## EuNb2Si2C (P4/mmm)
r2SCAN results
bulk modulus: 142 GPa